Ni6Ga2N in Fm-3m by vdW-DF3-opt1 → volume 10.7 Å³ per atom
CsNdS2 in P63/mmc, at 300 K by r²SCAN+rVV10 → frequency below which heat is carried (50%) 50 cm-1, frequency below which heat is carried (90%) 107 cm-1
lithium iron silicate (Li2FeSiO4) in P2_1/c by r²SCAN+U shifted to the HSE06 gap → refractive index at long wavelengths 1.70, electronic permittivity 2.88, refractive index at 589 nm 1.72, birefringence at long wavelengths 0.010, birefringence at 589 nm 0.011, Abbe number 44
dicalcium cuprate (Ca2CuO3) in Immm by r²SCAN+D4 (remark: in its own antiferromagnetic order) → net moment 0.00 μB per atom